We ran r2SCAN on Ca3RhCu in Pmmn and found that its ρλ product along the least favorable axis is 31.3 ×10⁻¹⁶ Ω m².

We ran r2SCAN on Mg2Ag4ZnGa2 in C2/m and found that its volume-normalized absorption cross section of a small nanosphere in water (400–700 nm) is 10 μm²/μm³ and its volume-normalized absorption cross section of a small nanosphere in water (700–1350 nm) is 2.2 μm²/μm³.

When In2S3 (indium(III) sulfide) in I4_1/amd is calculated with r2SCAN, the shortest In–S bond length is 2.48 angstrom.

When φ-AgIn2 in I4/mcm (-3% biaxial strain in the (110) plane) is calculated with HSE06, the minimum optical phonon frequency ω_min at the Γ point (imaginary modes negative) is 49.11 1/cm.

We ran HSE06 on the (130) surface of K2NaInSb2 in Cmce (ending in K over Sb, K, NaIn, Sb, K and Sb, from the bulk band edges) and found that its surface electron affinity (EA) is 1.7 eV.

When HfTi3O8 in P2/c is calculated with r²SCAN+U, the rigidity modulus is 89 GPa and the elastic modulus (E) is 236 GPa.

When La2ScVS6 in P2_1/c is calculated with r2SCAN, the E above hull is 14 meV atom⁻¹, the cohesive energy Ec is 5.55 eV atom⁻¹ and the theoretical density is 4.30 g/cm³.

When Hf4RhZn in P4/mmm (+1% biaxial strain in the (001) plane) is calculated with optB86b-vdW, the DOS near EF (about ±0.2 eV) is 0.612 states/eV per atom, the total energy per atom referenced to zero strain is 1.829 meV atom⁻¹ and the average of the two in-plane principal stresses (tension taken as positive) is 1.747 GPa.

We ran r2SCAN on YZnAl in P63/mmc and found that its theoretical density is 4.85 g/cm³, its decomposition energy ΔEd (compound minus competing phases) is 9 meV atom⁻¹ and its N(EF) is 0.55 per eV per atom.

When CBrAs in R3m (-1% biaxial strain in the (0001) plane) is calculated with HSE06+D3, the calculated band gap is 4.0 eV.

We ran PBEsol on ScAgSeTe in R-3m (at 1.5 GPa) and found that its volume is 23 A^3/atom.

We ran r²SCAN+U on ramsdellite MnO2 in Pnma and found that its max. AM spin splitting is 0.24 eV, its mean altermagnetic band splitting is 0.030 eV and its stabilization energy of the best altermagnetic state over the best non-altermagnetic state is 3.5 meV per magnetic atom.

In the lab, Pb2O(SO4) (C2/m) shows a density of 7.08 g/cm³ (monoclinic). When Pb2O(SO4) in C2/m is calculated with r2SCAN, the rigidity modulus is 14.9 GPa, the elastic modulus (E) is 40.3 GPa, the Poisson's ratio is 0.35, the theoretical density is 6.95 g/cm³, the inverse volume compressibility is 43.9 GPa and the AU is 6.0.

When the (21-30) surface of 8H-zinc sulphide (outermost layer a half layer of Zn2S2, subsurface Zn3S3) is calculated with r2SCAN, the calculated surface band gap is 1.75 eV.

When Ti2Ni3As4 in P21/m is calculated with r²SCAN+rVV10, the volume is 15 A^3/atom.

When MgTa2O6 (magnesium tantalate) in Pmn2_1 is calculated with r2SCAN, the shortest Ta–O bond length is 1.93 angstrom and the shortest Mg–O bond length is 2.06 angstrom.